* Ni9Ge2Si (P4/mmm, no. 123): DFT (r2SCAN) colour CIELAB (L*) 86, colour CIELAB (a*) -1, colour CIELAB (b*) 7, colour CIELAB (C*) 7
* Ba5Ta2O9Cl2 (P63/mmc): DFT (r2SCAN) electrons per atom (filled shells, Cl 3p) 5.8, band centre from the valence band top (filled shells, Cl 3p) -2.34 eV
* CsGaSe2 (C2/c, no. 15): hybrid DFT (HSE06) hole mass (harmonic mean over directions) 1.495 m_e
* Th2Se5 (Pbcn, no. 60): DFT (r2SCAN) mean Bader charge (Th) 2.24 e, mean Bader charge (Se) -0.90 e
* perovskite CaOsO3: DFT (r2SCAN) states at the Fermi level 0.30 per eV per atom
* Cs2Ca3(SO4)4 (P21/c, no. 14): DFT (r2SCAN) mean Bader charge (Cs) 0.92 e, mean Bader charge (Ca) 1.69 e, mean Bader charge (S) 4.10 e, mean Bader charge (O) -1.46 e
* La3TiBi5 (P63/mcm, no. 193), isolated S solute atom: r2SCAN+rVV10 (remark: it replaces Bi; with a chemical potential of -0.22 eV for the replaced atom) heat of solution from its element -1.89 eV
* KSrUCl6 (P-31c, no. 163): r2SCAN+U distance to the next valence band of its spin 0.00 eV
* ordered In0.5Al0.5O (R-3m, no. 166), at 300 K: DFT (r2SCAN) (remark: These force constants put the top of the spectrum at 704 cm⁻¹, where frozen waves give 798, so the fit is doubtful; metallic, and in good metals electrons carry most of the heat; the lattice part leaves out scattering by electrons, so may be too high) lattice thermal conductivity within one 100 nm grain (a) 27 W/(m K), lattice thermal conductivity within one 100 nm grain (b) 27 W/(m K), lattice thermal conductivity within one 100 nm grain (c) 7.1 W/(m K)
* KFe2Al3Si2O10(OH)2 (P1, no. 1): r2SCAN+U nearest neighbours (H–O) 0.96 Å, nearest neighbours (Si–O) 1.62 Å, nearest neighbours (Al–O) 1.74 Å, nearest neighbours (Fe–O) 2.06 Å, nearest neighbours (K–O) 2.87 Å
* Sc3GaTe6 (Cmc21, no. 36), vacant tellurium site, site 8b at 0.16 0.04 0.3: hybrid DFT (HSE06) (remark: further charges may be stable) transition level above valence band (+2/+1) 0.94 eV, transition level below conduction band (+2/+1) 0.11 eV, transition level above valence band (+1/0) 1.03 eV, transition level below conduction band (+1/0) 0.03 eV
* La3GaO (P4/mmm, no. 123): MACE-MPA-0 (machine-learned potential) (remark: doubtful: it relaxed to a cell whose proportions differ from the given one's by over 8%) formation energy -1.39 eV/atom
* Bi3Al5O12 (Ia-3d, no. 230): DFT (r2SCAN) formation energy -2.52 eV/atom
* ordered Ta0.5Nb0.5W2 (P-3m1, no. 164): DFT (r2SCAN) volume 16.5 Å³/atom
* MnInF3 (Ama2, no. 40): r2SCAN+U (remark: elastically unstable) elastic constant (C44) 1.6 GPa, elastic constant (C55) -3.4 GPa, elastic constant (C66) 9.9 GPa
* FeCoAl2 (P4/mmm, no. 123): DFT-PBEsol density of states within about 0.2 eV of the Fermi level 0.744 states/eV per atom, mean Fermi velocity 2.991 10⁵ m/s, spin polarisation near the Fermi level -54.91 %, largest spin moment on one atom 0.477 μB, magnetocrystalline anisotropy (positive for an easy axis) 0.031 meV/atom, magnetocrystalline anisotropy per volume (positive for an easy axis) 0.442 MJ/m³